1. C10H10ClN3O2S (space group Cc): r²SCAN+rVV10 shifted to the HSE06 gap static refractive index n(0) 1.76, electronic dielectric constant 3.10, RI at 589 nm 1.80, Δn (long-wavelength limit) 0.301, Δn at 589 nm 0.345, Abbe value 25
2. gadolinium cobalt chloride (Gd$_4$CoCl$_5$) (space group No. 12): r²SCAN+rVV10 shifted to the HSE06 gap static refractive index n(0) 2.67, electronic dielectric constant 7.13, RI at 589 nm 2.66, Δn (long-wavelength limit) 0.337, Δn at 589 nm 0.471, direct absorption onset at α = 1 μm⁻¹ 1.15 eV
3. lithium radium iron fluoride (LiRaFeF$_6$) (space group No. 149): r²SCAN+U shifted to the HSE06 gap static refractive index n(0) 1.49, electronic dielectric constant 2.23, RI at 589 nm 1.51, Δn (long-wavelength limit) 0.010, Δn at 589 nm 0.011, Abbe value 60
4. potassium lithium yttrium fluoride (KLiYF$_5$) (space group No. 14): r²SCAN shifted to the HSE06 gap static refractive index n(0) 1.45, electronic dielectric constant 2.09, RI at 589 nm 1.45, Δn (long-wavelength limit) 0.004, Δn at 589 nm 0.004, Abbe value 100
5. barium palladium fluoride (BaPdF$_6$) (space group No. 166): r²SCAN shifted to the HSE06 gap static refractive index n(0) 1.71, electronic dielectric constant 2.93, RI at 589 nm 1.74, Δn (long-wavelength limit) 0.057, Δn at 589 nm 0.061, Abbe value 33
6. barium zinc hydride (BaZn$_2$H$_6$) (space group No. 12): r²SCAN shifted to the HSE06 gap static refractive index n(0) 2.04, electronic dielectric constant 4.18, RI at 589 nm 2.12, Δn (long-wavelength limit) 0.089, Δn at 589 nm 0.101, Abbe value 19
7. NH$_4$VBP$_2$O$_8$(OH) (space group No. 14): r²SCAN+U shifted to the HSE06 gap static refractive index n(0) 1.61, electronic dielectric constant 2.58, RI at 589 nm 1.62, Δn (long-wavelength limit) 0.034, Δn at 589 nm 0.039, Abbe value 59
8. C$_9$H$_5$N$_3$ (space group No. 14): r²SCAN+rVV10 shifted to the HSE06 gap static refractive index n(0) 1.95, electronic dielectric constant 3.82, RI at 589 nm 2.08, Δn (long-wavelength limit) 0.646, Δn at 589 nm 0.798, Abbe value 8.7
9. Na$_2$(NH$_3$)$_3$BC$_3$N$_3$ (space group No. 36): r²SCAN+rVV10 shifted to the HSE06 gap static refractive index n(0) 1.69, electronic dielectric constant 2.85, RI at 589 nm 1.75, Δn (long-wavelength limit) 0.148, Δn at 589 nm 0.182, Abbe value 14
10. CaMgNiF6 (space group P-31c): r²SCAN+U shifted to the HSE06 gap static refractive index n(0) 1.44, electronic dielectric constant 2.08, RI at 589 nm 1.45, Δn (long-wavelength limit) 0.010, Δn at 589 nm 0.011, Abbe value 92
11. nickel iron vanadium oxide (NiFeV$_4$O$_{12}$) (space group No. 5): r²SCAN+U shifted to the HSE06 gap static refractive index n(0) 2.21, electronic dielectric constant 4.90, RI at 589 nm 2.22, Δn (long-wavelength limit) 0.161, Δn at 589 nm 0.168, direct absorption onset at α = 1 μm⁻¹ 1.82 eV
12. CsMg4SbAs2 (space group P4/mmm): r²SCAN+rVV10 shifted to the HSE06 gap static refractive index n(0) 2.73, electronic dielectric constant 7.43, RI at 589 nm 3.05, Δn (long-wavelength limit) 0.001, Δn at 589 nm 0.043, direct absorption onset at α = 1 μm⁻¹ 1.72 eV
13. Fr2USe4 (space group I4/mmm, No. 139): r²SCAN+rVV10 shifted to the HSE06 gap static refractive index n(0) 2.95, electronic dielectric constant 8.71, RI at 589 nm 2.10, Δn (long-wavelength limit) 0.549, Δn at 589 nm 0.622, direct absorption onset at α = 1 μm⁻¹ 0.95 eV
14. YbAtF (space group P4/nmm): r²SCAN+rVV10 shifted to the HSE06 gap static refractive index n(0) 2.06, electronic dielectric constant 4.25, RI at 589 nm 2.14, Δn (long-wavelength limit) 0.111, Δn at 589 nm 0.128, direct absorption onset at α = 1 μm⁻¹ 3.25 eV
15. cesium magnesium bromide (Cs$_2$MgBr$_4$) (space group No. 11): r²SCAN+rVV10 shifted to the HSE06 gap static refractive index n(0) 1.68, electronic dielectric constant 2.83, RI at 589 nm 1.71, Δn (long-wavelength limit) 0.011, Δn at 589 nm 0.012, Abbe value 38
16. MnO2 (space group R-3m): r²SCAN+U+rVV10 shifted to the HSE06 gap static refractive index n(0) 2.48, electronic dielectric constant 6.15, RI at 589 nm 2.63, Δn (long-wavelength limit) 0.510, Δn at 589 nm 0.583, Abbe value 13; vs lab value: MnO2 (phase not stated): refractive index = 2.4
17. magnesium iron aluminum oxide (Mg$_{14}$FeAlO$_{16}$) (space group No. 47): r²SCAN+U shifted to the HSE06 gap static refractive index n(0) 1.76, electronic dielectric constant 3.11, RI at 589 nm 1.79, Δn (long-wavelength limit) 0.008, Δn at 589 nm 0.010, direct absorption onset at α = 1 μm⁻¹ 4.25 eV
18. C$_{12}$H$_{11}$NO$_3$ (space group No. 2): r²SCAN+rVV10 shifted to the HSE06 gap static refractive index n(0) 1.76, electronic dielectric constant 3.11, RI at 589 nm 1.81, Δn (long-wavelength limit) 0.254, Δn at 589 nm 0.282, Abbe value 24
19. yttrium silver fluoride (YAgF$_4$) (space group No. 65): r²SCAN shifted to the HSE06 gap static refractive index n(0) 1.50, electronic dielectric constant 2.25, RI at 589 nm 1.51, Δn (long-wavelength limit) 0.049, Δn at 589 nm 0.051, Abbe value 67
20. LiAc(CO3)2 (space group C2/c): r²SCAN shifted to the HSE06 gap static refractive index n(0) 1.68, electronic dielectric constant 2.82, RI at 589 nm 1.70, Δn (long-wavelength limit) 0.139, Δn at 589 nm 0.145, Abbe value 66
21. RbAu$_2$PS$_4$ (space group No. 23): r²SCAN+rVV10 shifted to the HSE06 gap static refractive index n(0) 2.35, electronic dielectric constant 5.53, RI at 589 nm 2.49, Δn (long-wavelength limit) 0.181, Δn at 589 nm 0.190, direct absorption onset at α = 1 μm⁻¹ 2.91 eV
22. CH$_4$EuNaO$_7$P$_2$ (space group No. 14): r²SCAN+rVV10 shifted to the HSE06 gap static refractive index n(0) 1.69, electronic dielectric constant 2.85, RI at 589 nm 1.73, Δn (long-wavelength limit) 0.083, Δn at 589 nm 0.124, Abbe value 16
23. UO$_2$(O$_2$)·4H$_2$O (space group No. 15): r²SCAN+rVV10 shifted to the HSE06 gap static refractive index n(0) 1.68, electronic dielectric constant 2.82, RI at 589 nm 1.71, Δn (long-wavelength limit) 0.109, Δn at 589 nm 0.132, Abbe value 33; vs lab value: refractive index = 1.68 (studtite, at 589 nm, greatest principal value)
24. intermetallic Ba$_2$CaBi$_2$ (space group No. 72): r²SCAN+rVV10 shifted to the HSE06 gap static refractive index n(0) 2.96, electronic dielectric constant 8.76, RI at 589 nm 3.86, Δn (long-wavelength limit) 0.121, Δn at 589 nm 0.560, direct absorption onset at α = 1 μm⁻¹ 1.18 eV
25. NaCN2H (space group Pbcm): r²SCAN shifted to the HSE06 gap static refractive index n(0) 1.66, electronic dielectric constant 2.75, RI at 589 nm 1.68, Δn (long-wavelength limit) 0.470, Δn at 589 nm 0.500, Abbe value 41
26. LiTlPuBr6 (space group P-31c): r²SCAN+rVV10 shifted to the HSE06 gap static refractive index n(0) 2.00, electronic dielectric constant 4.02, RI at 589 nm 2.19, Δn (long-wavelength limit) 0.038, Δn at 589 nm 0.095, direct absorption onset at α = 1 μm⁻¹ 1.66 eV
27. lithium titanium oxide (Li$_8$Ti$_4$O$_{11}$) (space group No. 1): r²SCAN+U shifted to the HSE06 gap static refractive index n(0) 2.29, electronic dielectric constant 5.25, RI at 589 nm 2.26, Δn (long-wavelength limit) 0.433, Δn at 589 nm 1.072, direct absorption onset at α = 1 μm⁻¹ 1.59 eV
28. C10H5ClO3 (space group P-1): r²SCAN+rVV10 shifted to the HSE06 gap static refractive index n(0) 1.88, electronic dielectric constant 3.52, RI at 589 nm 1.95, Δn (long-wavelength limit) 0.545, Δn at 589 nm 0.636, Abbe value 15
29. RbTaOBr$_4$ (space group No. 5): r²SCAN+rVV10 shifted to the HSE06 gap static refractive index n(0) 2.05, electronic dielectric constant 4.21, RI at 589 nm 2.16, Δn (long-wavelength limit) 0.151, Δn at 589 nm 0.207, Abbe value 12
30. thallium scandium protactinium selenide (Tl$_2$Sc$_2$PaSe$_6$) (space group No. 12): r²SCAN+rVV10 shifted to the HSE06 gap static refractive index n(0) 2.55, electronic dielectric constant 6.48, RI at 589 nm 2.67, Δn (long-wavelength limit) 0.040, Δn at 589 nm 0.149, direct absorption onset at α = 1 μm⁻¹ 1.96 eV
31. K2NaRhF6 (space group Fm-3m, No. 225): r²SCAN shifted to the HSE06 gap static refractive index n(0) 1.51, electronic dielectric constant 2.27, RI at 589 nm 1.52, Abbe value 66, direct absorption onset at α = 1 μm⁻¹ 4.82 eV, calculated absorption onset relative to the band gap 0.28 eV
32. lithium europium niobium nitride (Li$_3$Eu$_2$NbN$_4$) (space group No. 15): r²SCAN shifted to the HSE06 gap static refractive index n(0) 2.62, electronic dielectric constant 6.88, RI at 589 nm 3.24, Δn (long-wavelength limit) 0.085, Δn at 589 nm 0.282, direct absorption onset at α = 1 μm⁻¹ 1.80 eV